DFT results

formula	space group	system	method	remark	result
hexagonal Mo1 P1 Zr1	No. 189	-	DFT (r2SCAN)	-	shear modulus of elasticity 121 GPa; modulus of elasticity in tension 303 GPa
tetragonal Ca1 P2 Ru1 Zn1	No. 129	spin-restricted	DFT (r2SCAN)	-	computed band gap 0.00 eV
L12 trinickel silicide	-	under uniaxial strain of -1.6% in the [110] direction	DFT (PBEsol)	doubtful	near-Fermi-level density of states (DOS, window half-width ≈ 0.2 eV) 0.448 states/eV per atom
orthorhombic B1 K1 O1 S1	No. 36	-	DFT (PBE)	-	mean atomic volume 21.4 Å³ per atom